Compound  Space group  Method  Remark  Result
Ge3(PO4)F3  P1  r2SCAN meta-GGA  signs depend on the cell's orientation  electro-optic coefficient r61 0.66 pm/V; electro-optic coefficient r41 0.48 pm/V; electro-optic coefficient r22 -0.38 pm/V; electro-optic coefficient r32 0.14 pm/V; electro-optic coefficient r52 -0.07 pm/V; electro-optic coefficient r53 0.05 pm/V
HfZrRh2Sb2  R3m  r2SCAN meta-GGA  signs depend on the cell's orientation  electro-optic coefficient r33 -0.26 pm/V; electro-optic coefficient r22 0.20 pm/V; electro-optic coefficient r13 0.15 pm/V; electro-optic coefficient r51 0.14 pm/V
Ru₂AsP₃  Pm  r2SCAN meta-GGA  signs depend on the cell's orientation  electro-optic coefficient r11 -1.14 pm/V; electro-optic coefficient r21 -0.88 pm/V; electro-optic coefficient r33 -0.52 pm/V; electro-optic coefficient r31 -0.47 pm/V; electro-optic coefficient r62 -0.37 pm/V; electro-optic coefficient r13 -0.34 pm/V
Sc₂TeO₆ (scandium tellurate)  P321  r2SCAN meta-GGA  signs depend on the cell's orientation  electro-optic coefficient r41 0.51 pm/V; electro-optic coefficient r11 0.18 pm/V
zincblende beryllium polonide  -  r2SCAN meta-GGA  signs depend on the cell's orientation  electro-optic coefficient r41 0.91 pm/V
LiC₃O₃N₃H₃Cl  R3m  r2SCAN and r2SCAN+rVV10  signs depend on the cell's orientation  electro-optic coefficient r33 0.48 pm/V; electro-optic coefficient r51 -0.45 pm/V; electro-optic coefficient r22 0.24 pm/V; electro-optic coefficient r13 0.10 pm/V
BaBePO₄F  Cc  r2SCAN meta-GGA  signs depend on the cell's orientation  electro-optic coefficient r33 -2.69 pm/V; electro-optic coefficient r53 1.84 pm/V; electro-optic coefficient r23 1.83 pm/V; electro-optic coefficient r62 -1.72 pm/V; electro-optic coefficient r21 -1.45 pm/V; electro-optic coefficient r31 1.44 pm/V
monoclinic Cu₂SiS₃  -  r2SCAN meta-GGA  signs depend on the cell's orientation  electro-optic coefficient r21 1.82 pm/V; electro-optic coefficient r62 1.78 pm/V; electro-optic coefficient r42 -1.74 pm/V; electro-optic coefficient r11 -1.52 pm/V; electro-optic coefficient r23 -1.30 pm/V; electro-optic coefficient r31 0.98 pm/V
Cu₂TeS₃  Cc  r2SCAN meta-GGA  signs depend on the cell's orientation  electro-optic coefficient r33 6.37 pm/V; electro-optic coefficient r11 -3.83 pm/V; electro-optic coefficient r62 3.52 pm/V; electro-optic coefficient r42 3.03 pm/V; electro-optic coefficient r31 -2.54 pm/V; electro-optic coefficient r21 2.19 pm/V
SrSn3Se4  Pm  r2SCAN and r2SCAN+rVV10  signs depend on the cell's orientation  electro-optic coefficient r13 2.75 pm/V; electro-optic coefficient r23 -2.46 pm/V; electro-optic coefficient r42 -1.37 pm/V; electro-optic coefficient r51 1.15 pm/V
AlCo₂Nb₂Sb  I4̄2d  r2SCAN meta-GGA  signs depend on the cell's orientation  electro-optic coefficient r63 1.83 pm/V; electro-optic coefficient r41 1.78 pm/V
AgBi2SbS6  R3  r2SCAN and r2SCAN+rVV10  signs depend on the cell's orientation  electro-optic coefficient r33 5.23 pm/V; electro-optic coefficient r22 5.21 pm/V; electro-optic coefficient r13 4.85 pm/V; electro-optic coefficient r11 -3.30 pm/V; electro-optic coefficient r51 3.29 pm/V; electro-optic coefficient r41 -1.37 pm/V